DFT results

At the AM05 level, Hf2Ni3Si4 (P-3m1) shows a cell volume V of 134.8 Å³, a number of formula units Z of 1 and a volume per atom of 14.98 Å³. At the PBE+D3(BJ) level, h-MgO (P63/mmc) shows a cell volume V of 44.30 Å³, a number of formula units Z of 2 and a volume per atom of 11.07 Å³. According to r2SCAN+rVV10, Pt2NiSi3 (R3m) has a volume of the conventional unit cell (hexagonal axes) of 274.1 Å³ and a number of formula units Z of 3. At the r2SCAN meta-GGA level, CuAu-type MgIn shows a unit-cell volume (Z = 1) of 45.36 Å³. At the r2SCAN meta-GGA level, ordered Sn0.5Ge0.5 (#12) shows a unit cell volume of 459.2 Å³ and a number of atoms in the cell of 16. According to PET-OMat-S (machine-learned potential), TaReAl10 (#149) has a unit-cell volume (12 atoms) of 186.9 Å³. At the r2SCAN meta-GGA level, Mg5Pd2 (#72) shows a volume of the unit cell of 519.7 Å³ and a number of atoms in the cell of 28. At the SevenNet-0 (machine-learned potential) level, YRhS (F-43m) shows a volume of the conventional unit cell (Z = 4) of 246.5 Å³.